Sc3Pd2CuAl3 in No. 189 by DFT-r2SCAN → B0 114 GPa